First-principles data

LiHgPb2 in No. 65
functional: r2SCAN
calculated E_gap: 0.00 eV